First-principles data

Q: What does r²SCAN+rVV10 give for Sn5Te4Se (I4/mmm)?
A: The energy above hull is 24 meV/atom, the cohesive energy is 3.30 eV/atom, the states at Fermi level is 0.02 per eV per atom, the unenhanced Sommerfeld coefficient is 0.5 mJ/(mol K²), the density is 6.38 g/cm³ and the formation energy with spin-orbit coupling is -0.286 eV/atom.

Task: estimate the DFT (r2SCAN) result for vanadium digermanide (VGe2) (No. 139).
Answer: energy above hull 144 meV/atom, cohesive energy 4.22 eV/atom, states at Fermi level 0.40 per eV per atom, unenhanced Sommerfeld coefficient 2.85 mJ/(mol K²) and density 7.50 g/cm³

Q: What does r²SCAN+U+rVV10 give for Rb2AgCuCl6 (No. 139)?
A: The energy above hull is 9 meV/atom, the states at Fermi level is 0.17 per eV per atom, the unenhanced Sommerfeld coefficient is 3.9 mJ/(mol K²) and the density is 3.75 g/cm³.

Task: estimate the DFT (r2SCAN) result for Ca2Pd4AgSn3 (P-4m2).
Answer: energy above hull 49 meV/atom, cohesive energy 3.95 eV/atom, states at Fermi level 0.45 per eV per atom, unenhanced Sommerfeld coefficient 10.5 mJ/(mol K²), density 7.41 g/cm³ and formation energy with spin-orbit coupling -0.621 eV/atom

Task: estimate the DFT (r2SCAN) result for TaRh2Ir (P4/mmm).
Answer: energy above hull 0.0 meV/atom, cohesive energy 7.18 eV/atom, states at Fermi level 0.39 per eV per atom, unenhanced Sommerfeld coefficient 3.72 mJ/(mol K²), density 16.52 g/cm³ and formation energy with spin-orbit coupling -0.691 eV/atom

Task: estimate the DFT (r2SCAN) result for TcTeS (No. 216).
Answer: energy above hull 0.0 meV/atom, cohesive energy 4.42 eV/atom, states at Fermi level 0.03 per eV per atom, unenhanced Sommerfeld coefficient 0.18 mJ/(mol K²), density 6.58 g/cm³ and formation energy with spin-orbit coupling -0.587 eV/atom

Q: What does r²SCAN, harmonic give for Ti3PdC2 (P63/mmc) (element: Pd, at: M)?
A: The ratio of the lowest phonon gap's upper edge to its lower (1 if there is no gap) by r2SCAN is 1.3, the zero-point energy by r2SCAN is 66.1 meV per atom, the vibrational entropy at 298 K by r2SCAN is 118.2 J/(mol K), the lowest phonon at M (negative if imaginary) by r2SCAN is 87 cm⁻¹, the mean frequency of Pd's vibrations by r2SCAN is 104 cm⁻¹ and the mean force constant of Pd by r2SCAN is 74 N/m.

Task: estimate the r²SCAN+U result for Rb4LiMn3F12 (No. 229).
Answer: energy above hull 16 meV/atom, states at Fermi level 0.20 per eV per atom, unenhanced Sommerfeld coefficient 9.2 mJ/(mol K²) and density 4.25 g/cm³